Ca₂Ru₂Si₂C (#12) by r2SCAN => convex hull distance ΔE_hull 24 meV per atom, E_coh per atom 5.44 eV per atom, density of states at the Fermi energy 0.35 per eV per atom, γ_band 5.88 mJ/(mol K²), volumetric mass density 4.80 g/cm^3